Calculated properties

| Compound | Space group | Functional | Result |
|---|---|---|---|
| LuOsC | P4/mmm, tetragonal | r2SCAN+rVV10 | unit cell volume (Z = 1) 45.03 Å³; volume per atom 15.01 Å³ |
| cubic lead zirconate | Pm-3m, cubic | PBE | volume of the unit cell (5 atoms) 73.05 Å³ |
| MoGeSi | I4mm, tetragonal | PET-OMAD-S (machine-learned potential) | unit-cell volume (Z = 2) 84.18 Å³ |
| WNbC2 | Imm2, orthorhombic | SevenNet-0 (machine-learned potential) | cell volume V 89.22 Å³; number of atoms in the cell 8 |
| Hf2Au3Zn | P4mm, tetragonal | r2SCAN | unit-cell volume (Z = 1) 108.3 Å³; volume per atom 18.06 Å³ |
| YPt5 | P6/mmm, hexagonal | PET-OMAD-S (machine-learned potential) | unit cell volume (Z = 1) 106.1 Å³ |
| delafossite AgInO2 | R-3m | PBE | volume of the conventional unit cell (hexagonal axes) 184.0 Å³; number of formula units Z 3 |
| Na3Ag2AuF6 | C2/m | LDA | cell volume (24 atoms) 327.3 Å³ |
| CdHg3S3Se | R3m, rhombohedral | PET-OMAD-S (machine-learned potential) | unit-cell volume (hexagonal axes) 623.9 Å³; number of formula units Z 3; volume per atom 26.00 Å³ |
| CsBe2SbCl8 | R-3, rhombohedral | r2SCAN+rVV10 | unit cell volume (hexagonal axes) 906.8 Å³; number of atoms in the cell 36 |
| TiCu3O4 | P2/m, monoclinic | MACE-MPA-0 (machine-learned potential) | unit cell volume (Z = 1) 96.19 Å³ |
| Yb3Ag2HgGe3 | Imm2, orthorhombic | SevenNet-l3i5 (machine-learned potential) | conventional cell volume 791.6 Å³; number of atoms in the cell 36 |